First-principles data

| crystal | space group | functional | result |
|---|---|---|---|
| Hf2TaRu5B2 | P4/mbm | DFT-r2SCAN | bare intraband plasma frequency ħω_p 2.73 eV; smallest principal value of unscreened ħω_p 2.67 eV; solar-weighted absorptance of an optically thick sample 49 %; T_vis of a 10 nm film 14 %; energy width ΔE of the hyperbolic window 0.00 eV; avg. Im ε_inter for λ from 800 to 2500 nm 12 |
| Ca2SnGe | Amm2 | DFT-r2SCAN | bare intraband plasma frequency ħω_p 2.87 eV; smallest principal value of unscreened ħω_p 2.21 eV; lowest plasmon excitation energy 12.62 eV; solar-weighted absorptance of an optically thick sample 60 %; T_vis of a 10 nm film 24 %; energy width ΔE of the hyperbolic window 0.03 eV |
| Y4Ru3Pt | P4/mmm | DFT-r2SCAN | bare intraband plasma frequency ħω_p 5.27 eV; lowest plasmon excitation energy 11.55 eV; −Re(ε)/Im(ε) at a wavelength of 633 nm 0.30; solar-weighted absorptance of an optically thick sample 40 %; T_vis of a 10 nm film 39 %; energy width ΔE of the hyperbolic window 0.00 eV |
| Pt6AuZn | P4/mmm | DFT-r2SCAN | bare intraband plasma frequency ħω_p 5.74 eV; smallest principal value of unscreened ħω_p 5.67 eV; −Re(ε)/Im(ε) at a wavelength of 633 nm 0.75; solar-weighted absorptance of an optically thick sample 26 %; T_vis of a 10 nm film 21 %; energy width ΔE of the hyperbolic window 0.00 eV |
| Sc6CuAu5 | Cmmm | DFT-r2SCAN | bare intraband plasma frequency ħω_p 4.46 eV; smallest principal value of unscreened ħω_p 4.16 eV; lowest plasmon excitation energy 12.16 eV; −Re(ε)/Im(ε) at a wavelength of 633 nm 0.55; solar-weighted absorptance of an optically thick sample 41 %; T_vis of a 10 nm film 59 % |
| Sc6SiP2Te3 | C2/m | DFT-r2SCAN | bare intraband plasma frequency ħω_p 3.35 eV; smallest principal value of unscreened ħω_p 2.22 eV; lowest plasmon excitation energy 16.90 eV; solar-weighted absorptance of an optically thick sample 60 %; T_vis of a 10 nm film 40 %; energy width ΔE of the hyperbolic window 0.25 eV |
| LaPd2Sn2 | C2/m | DFT-r2SCAN | bare intraband plasma frequency ħω_p 4.96 eV; smallest principal value of unscreened ħω_p 4.65 eV; lowest plasmon excitation energy 12.51 eV; −Re(ε)/Im(ε) at a wavelength of 633 nm 0.20; solar-weighted absorptance of an optically thick sample 44 %; T_vis of a 10 nm film 43 % |
| Mg6PdAg5 | P2/m | DFT-r2SCAN | bare intraband plasma frequency ħω_p 8.01 eV; smallest principal value of unscreened ħω_p 7.89 eV; lowest plasmon excitation energy 8.09 eV; −Re(ε)/Im(ε) at a wavelength of 633 nm 1.0; solar-weighted absorptance of an optically thick sample 18 %; T_vis of a 10 nm film 28 % |
| Pd6In2P | P-62m | DFT-r2SCAN | bare intraband plasma frequency ħω_p 4.67 eV; smallest principal value of unscreened ħω_p 4.26 eV; solar-weighted absorptance of an optically thick sample 42 %; T_vis of a 10 nm film 21 %; energy width ΔE of the hyperbolic window 0.00 eV; avg. Im ε_inter for λ from 800 to 2500 nm 23 |
| MgSc5Se8 | F-43m | r2SCAN+rVV10 | bare intraband plasma frequency ħω_p 1.90 eV; lowest plasmon excitation energy 17.35 eV; solar-weighted absorptance of an optically thick sample 78 %; T_vis of a 10 nm film 84 %; avg. Im ε_inter for λ from 800 to 2500 nm 1.2 |
| Sr5Ag2N | Fmmm | r2SCAN+rVV10 | bare intraband plasma frequency ħω_p 2.69 eV; smallest principal value of unscreened ħω_p 2.32 eV; lowest plasmon excitation energy 4.32 eV; width of the transparent region above the plasmon frequency 0.00 eV; −Re(ε)/Im(ε) at a wavelength of 633 nm 0.39; solar-weighted absorptance of an optically thick sample 50 % |
| Cu2NiS4 | Imma | DFT-r2SCAN | bare intraband plasma frequency ħω_p 3.11 eV; smallest principal value of unscreened ħω_p 2.66 eV; lowest plasmon excitation energy 3.95 eV; width of the transparent region above the plasmon frequency 0.00 eV; −Re(ε)/Im(ε) at a wavelength of 633 nm 0.23; solar-weighted absorptance of an optically thick sample 42 % |
| AgNiTe | F-43m | DFT-r2SCAN | bare intraband plasma frequency ħω_p 5.01 eV; lowest plasmon excitation energy 14.59 eV; solar-weighted absorptance of an optically thick sample 50 %; T_vis of a 10 nm film 41 %; avg. Im ε_inter for λ from 800 to 2500 nm 12 |
| CaAuSi | P-6m2 | DFT-r2SCAN | bare intraband plasma frequency ħω_p 5.44 eV; smallest principal value of unscreened ħω_p 4.52 eV; lowest plasmon excitation energy 3.38 eV; width of the transparent region above the plasmon frequency 0.00 eV; −Re(ε)/Im(ε) at a wavelength of 633 nm 0.71; solar-weighted absorptance of an optically thick sample 42 % |
| BaGa12Ge4 | Im-3 | DFT-r2SCAN | bare intraband plasma frequency ħω_p 3.37 eV; lowest plasmon excitation energy 13.31 eV; −Re(ε)/Im(ε) at a wavelength of 633 nm 0.36; solar-weighted absorptance of an optically thick sample 29 %; T_vis of a 10 nm film 15 %; avg. Im ε_inter for λ from 800 to 2500 nm 76 |
| SrRh3 | R-3m | DFT-r2SCAN | bare intraband plasma frequency ħω_p 3.13 eV; smallest principal value of unscreened ħω_p 2.07 eV; lowest plasmon excitation energy 9.73 eV; −Re(ε)/Im(ε) at a wavelength of 633 nm 0.50; solar-weighted absorptance of an optically thick sample 31 %; T_vis of a 10 nm film 20 % |
| LaPtGe | Imm2 | DFT-r2SCAN | bare intraband plasma frequency ħω_p 2.83 eV; smallest principal value of unscreened ħω_p 2.34 eV; lowest plasmon excitation energy 13.51 eV; solar-weighted absorptance of an optically thick sample 50 %; T_vis of a 10 nm film 26 %; energy width ΔE of the hyperbolic window 0.00 eV |
| Sr2Pd3CuSi2 | P3m1 | DFT-r2SCAN | bare intraband plasma frequency ħω_p 5.72 eV; smallest principal value of unscreened ħω_p 1.16 eV; lowest plasmon excitation energy 12.13 eV; −Re(ε)/Im(ε) at a wavelength of 633 nm 0.83; solar-weighted absorptance of an optically thick sample 36 %; T_vis of a 10 nm film 51 % |
| CaPdAuGe2 | I-4m2 | DFT-r2SCAN | bare intraband plasma frequency ħω_p 5.55 eV; smallest principal value of unscreened ħω_p 5.15 eV; lowest plasmon excitation energy 13.89 eV; −Re(ε)/Im(ε) at a wavelength of 633 nm 0.25; solar-weighted absorptance of an optically thick sample 41 %; T_vis of a 10 nm film 45 % |
| BaPdCuSb2 | P4/nmm | DFT-r2SCAN | bare intraband plasma frequency ħω_p 3.95 eV; smallest principal value of unscreened ħω_p 2.77 eV; lowest plasmon excitation energy 12.01 eV; solar-weighted absorptance of an optically thick sample 49 %; T_vis of a 10 nm film 51 %; energy width ΔE of the hyperbolic window 0.00 eV |
| AgGa2Al | P3m1 | DFT-r2SCAN | bare intraband plasma frequency ħω_p 9.55 eV; smallest principal value of unscreened ħω_p 9.23 eV; lowest plasmon excitation energy 13.06 eV; −Re(ε)/Im(ε) at a wavelength of 633 nm 1.9; solar-weighted absorptance of an optically thick sample 13 %; T_vis of a 10 nm film 13 % |
| Y5MgIn6 | Immm | DFT-r2SCAN | bare intraband plasma frequency ħω_p 2.85 eV; smallest principal value of unscreened ħω_p 2.61 eV; lowest plasmon excitation energy 12.28 eV; solar-weighted absorptance of an optically thick sample 41 %; T_vis of a 10 nm film 21 %; energy width ΔE of the hyperbolic window 0.00 eV |
| Ag2Ga2Al3 | P-1 | DFT-r2SCAN | bare intraband plasma frequency ħω_p 8.71 eV; smallest principal value of unscreened ħω_p 7.26 eV; lowest plasmon excitation energy 14.37 eV; −Re(ε)/Im(ε) at a wavelength of 633 nm 1.1; solar-weighted absorptance of an optically thick sample 16 %; T_vis of a 10 nm film 14 % |
| YNb2Ge2 | I4/mmm | DFT-r2SCAN | bare intraband plasma frequency ħω_p 3.99 eV; smallest principal value of unscreened ħω_p 2.40 eV; lowest plasmon excitation energy 17.74 eV; solar-weighted absorptance of an optically thick sample 47 %; T_vis of a 10 nm film 19 %; energy width ΔE of the hyperbolic window 0.12 eV |